Calculated properties

Crystal, Symmetry, Theory, Formation energy [eV per atom]
monoclinic thorium tritelluride, #11, r²SCAN+rVV10, -1.1
ErPt2Si2, I4/mmm, r²SCAN, -1.0